First-principles data

Crystal & Space group & Method & Result \\
\hline
CaHfO3 & R-3 & GGA-PBEsol & unit cell volume (hexagonal axes, 30 atoms) 398.4 Å³ \\
TaNbMoAl & P4mm, No. 99 & GGA-PBEsol & unit cell volume (4 atoms) 65.88 Å³; volume per atom 16.47 Å³ \\
Sr2SmMgN3 & C2/m, No. 12 & r²SCAN & unit cell volume 548.5 Å³; number of formula units Z 4 \\
BaTeS3 & Pnma & r2SCAN+rVV10 & cell volume 564.4 Å³; number of formula units Z 4; volume per atom 28.22 Å³ \\